DFT results

Within r2SCAN+rVV10, IrI3 in R-3 is found to have a conventional cell volume (hexagonal axes, Z = 6) of 786.0 Å³ and a volume per atom of 32.75 Å³.